Simulation summary

CaScS2 (R-3m) | HSE12s | density of states within about 0.2 eV of the Fermi energy 0.343 states/eV per atom | mean Fermi velocity ⟨v<sub>F</sub>⟩ 6.215 10⁵ m/s | polycrystalline shear modulus in the Voigt-Reuss-Hill approximation 58.42 GPa | VRH Young's modulus 142.3 GPa | elastic tensor component C<sub>11</sub> 156.9 GPa | elastic tensor component C<sub>12</sub> 40.31 GPa
Pm-3m LaSn3(110) on P4/mbm V3B2(201) | r2SCAN+rVV10 | interfacial work of separation 2.34 J m⁻² | minimum interfacial distance 2.32 Å | contact potential difference Φ(film) − Φ(substrate) -0.32 eV
BiNiIO<sub>6</sub> (P-31c), T = 300 K | r2SCAN | lattice thermal conductivity 4.8 W/mK | lattice contribution to thermal conductivity in the isotopically pure limit 4.8 W/mK | lattice thermal conductivity at a crystallite size of 100 nm 3.5 W/mK | thermal diffusivity of the lattice 1.9 mm²/s | volumetric heat capacity at constant volume 2.48 MJ/(m³ K) | C<sub>v</sub>-weighted anharmonic phonon linewidth as % of frequency 1.5
L12 TiAl3 (Pm-3m), +0.5% biaxial strain in the (001) plane | PBEsol | average volume per atom 15.5 A^3/atom
Ta<sub>4</sub>Pt<sub>5</sub> (I4/mmm) | r2SCAN | mass per unit volume 19.23 g/cm3 | mean distance to the closest neighbouring atom 2.786 Å | a-axis lattice constant 8.727 Å | c 3.852 Å | mean Pt-site bond distance (CN = 12) 2.838 Å
Rh<sub>6</sub>CuIn<sub>5</sub> (Cmmm) | r2SCAN | bulk modulus K 175 GPa
Na2AcCrH8 (P-3m1) | r2SCAN | energy above the ground-state hull 39 meV per atom | E<sub>coh</sub> per atom 2.65 eV/atom | mass per unit volume 3.99 g/cm3 | formation energy with SOC -0.331 eV/atom
CeIrSi3 (I4mm) | r2SCAN | volume dependence of the magnetic moment, ∂ln m/∂ln V 1.31 | inverse volume compressibility 129 GPa
SrZnV(PO4)2 (P-1) | r2SCAN+U | energy above the ground-state hull 25 meV per atom | mass per unit volume 4.16 g/cm3
Cu<sub>2</sub>NiAlS<sub>4</sub> (C2) | r2SCAN | average Bader volume of Cu 13.1 Å^3 | average Bader volume of Ni 12.5 Å^3 | average Bader volume of Al 5.3 Å^3 | average Bader volume of S 24.6 Å^3
ZrCo<sub>5</sub>Ga<sub>7</sub> (Imm2) | r2SCAN | bare plasma frequency ω<sub>pl</sub> 3.09 eV | root-mean-square Fermi velocity 3.22 ×10⁵ m/s | bulk resistivity × electron mean free path 19.3 ×10⁻¹⁶ Ω m² | ħω_p,min 2.73 eV | max. plasma freq. 3.45 eV | figure of merit ρλ along the optimal transport axis 14.1 ×10⁻¹⁶ Ω m²
InSbS<sub>4</sub> (C2/m) | PBEsol (remark: doubtful) | m<sub>h</sub>* (harmonic average over directions) 0.832 m₀